{"compound": "Al4As3P", "space_group": "P-43m", "method": "LDA", "unit cell volume [Å³]": 175.3, "number of atoms in the cell": 8}
{"compound": "CsKAu2", "space_group": "No. 123", "method": "r2SCAN", "unit cell volume (4 atoms) [Å³]": 140.9}
{"compound": "Nb2V3Mo", "space_group": "No. 166", "method": "r2SCAN", "conventional cell volume (hexagonal axes, Z = 3) [Å³]": 280.7}
{"compound": "SrAuIn", "space_group": "P-1", "method": "r2SCAN", "cell volume V (Z = 2) [Å³]": 161.0, "volume per atom [Å³]": 26.84}
{"compound": "CsRbNiIrO6", "space_group": "R-3m", "method": "r2SCAN", "cell volume V (hexagonal axes) [Å³]": 859.2, "number of atoms in the cell": 60}
{"compound": "Rb2K2BeP2", "space_group": "No. 166", "method": "TM", "volume of the unit cell (hexagonal axes) [Å³]": 697.7, "number of atoms in the cell": 21}
{"compound": "Ag3TeS3F", "space_group": "No. 160", "method": "HSE06", "volume of the conventional unit cell (hexagonal axes) [Å³]": 583.8, "number of formula units Z": 3, "volume per atom [Å³]": 24.32}
{"compound": "InGa2N3", "space_group": "No. 156", "method": "PET-OMAD-S (machine-learned potential)", "unit-cell volume [Å³]": 76.36, "number of atoms in the cell": 6, "volume per atom [Å³]": 12.73}